wurtzite GaN [P63mc], Fe on Ga's site next to S on N's site by HSE06 (remark: shallow levels aren't counted) -> highest stable charge state 1 e, lowest stable charge state 0 e
4H-silicon carbide, V_Si by HSE06 (remark: v_Si can rearrange into a lower defect; shallow levels aren't counted) -> highest stable charge state 0 e